* MoNi9Zn2 [P4/mmm]: DFT-r2SCAN g(EF) 0.50 per eV per atom